crystal; symmetry; theory; result
Ga2BNAs2; P3m1; DFT (r2SCAN); "conventional cell volume 189.6 Å³; number of atoms in the cell 12"
CsW3Te3; P63/m; r²SCAN+rVV10; "conventional cell volume 410.8 Å³; number of atoms in the cell 14"
MgCd3Hg2Te6; P3m1; hybrid DFT (HSE06); "conventional cell volume 421.4 Å³; number of atoms in the cell 12"
pyrite-type palladium diantimonide; -; SevenNet-l3i5 (machine-learned potential); "conventional cell volume 283.4 Å³; number of formula units Z 4; volume per atom 23.62 Å³"